{"formula": "Li3SbS4", "sg": "I4/mmm", "xc": "PBEsol", "volume of the unit cell [Å³]": 275.2, "number of atoms in the cell": 16, "volume per atom [Å³]": 17.20}
{"formula": "ULaS₂", "sg": "R3̄m, no. 166", "xc": "r2SCAN", "volume of the unit cell (hexagonal axes) [Å³]": 287.2, "number of atoms in the cell": 12}
{"formula": "Nb₂Se₂S", "sg": "P2₁/m, no. 11", "xc": "r2SCAN+D4", "volume of the unit cell (10 atoms) [Å³]": 193.3}
{"formula": "TaLaTe", "sg": "P4/nmm, no. 129", "xc": "MACE-MPA-0 (machine-learned potential)", "volume of the unit cell (6 atoms) [Å³]": 177.6}
{"formula": "RuFeBi₂O₆", "sg": "R3, no. 146", "xc": "PBEsol", "volume of the unit cell (hexagonal axes, Z = 3) [Å³]": 363.2, "volume per atom [Å³]": 12.11}
{"formula": "Mo₃Al", "sg": "Fm3̄m, no. 225", "xc": "PET-OMat-S (machine-learned potential)", "volume of the unit cell [Å³]": 248.1, "number of formula units Z": 4}
{"formula": "SnTiSr₂O₆", "sg": "P4/mmm, no. 123", "xc": "rVV10", "volume of the unit cell (10 atoms) [Å³]": 131.2, "volume per atom [Å³]": 13.12}
{"formula": "CsCuSnS3", "sg": "P2221", "xc": "r2SCAN", "volume of the unit cell (12 atoms) [Å³]": 305.4, "volume per atom [Å³]": 25.45}
{"formula": "BaO₂", "sg": "Immm, no. 71", "xc": "MACE-MPA-0 (machine-learned potential)", "volume of the unit cell [Å³]": 112.5, "number of atoms in the cell": 6}
{"formula": "PtCo₂FeB₄", "sg": "Pm, no. 6", "xc": "PBEsol", "volume of the unit cell (8 atoms) [Å³]": 66.50}
{"formula": "VSe₂", "sg": "P3̄m1, no. 164", "xc": "r2SCAN+D3(BJ)", "remark": "doubtful", "volume of the unit cell [Å³]": 60.94, "number of formula units Z": 1}
{"formula": "B33 PtHf", "sg": "Cmcm, no. 63", "xc": "revTPSS", "volume of the unit cell (Z = 4) [Å³]": 146.2, "volume per atom [Å³]": 18.27}
{"formula": "PdInAu2Sn2", "sg": "R3m", "xc": "HSEsol", "volume of the unit cell (hexagonal axes) [Å³]": 391.6, "number of atoms in the cell": 18, "volume per atom [Å³]": 21.76}
{"formula": "Ta₁₂LiO₁₂", "sg": "Im3̄m, no. 229", "xc": "r2SCAN", "volume of the unit cell (50 atoms) [Å³]": 604.0}
{"formula": "ZnHg₂SSe₂", "sg": "Cm, no. 8", "xc": "r2SCAN+D4", "volume of the unit cell [Å³]": 306.0, "number of formula units Z": 2}
{"formula": "Rh₄U₃Ge₄", "sg": "Immm, no. 71", "xc": "r2SCAN", "volume of the unit cell (Z = 2) [Å³]": 399.1}
{"formula": "AgGeSb", "sg": "F4̄3m, no. 216", "xc": "LDA", "volume of the unit cell [Å³]": 267.1, "number of formula units Z": 4}
{"formula": "Na₂O", "sg": "Pn3̄m, no. 224", "xc": "PBE", "volume of the unit cell (Z = 2) [Å³]": 129.0}
{"formula": "Ca₂SrP₂", "sg": "P3̄m1, no. 164", "xc": "PBEsol", "volume of the unit cell (Z = 1) [Å³]": 138.4}
{"formula": "Al₂ZnRhSr", "sg": "I4mm, no. 107", "xc": "PET-OMat-S (machine-learned potential)", "volume of the unit cell [Å³]": 204.3, "number of formula units Z": 2}
{"formula": "NiLaGe₃", "sg": "I4mm, no. 107", "xc": "r2SCAN", "volume of the unit cell [Å³]": 187.9, "number of atoms in the cell": 10}
{"formula": "AuRbI₃", "sg": "C2/m, no. 12", "xc": "PBE", "volume of the unit cell [Å³]": 890.8, "number of formula units Z": 4}
{"formula": "Zr₂HfN₄", "sg": "Pnma, no. 62", "xc": "r2SCAN", "volume of the unit cell (28 atoms) [Å³]": 343.6, "volume per atom [Å³]": 12.27}
{"formula": "CsKTl2O2", "sg": "P-1", "xc": "PBEsol", "volume of the unit cell [Å³]": 308.4, "number of atoms in the cell": 12, "volume per atom [Å³]": 25.70}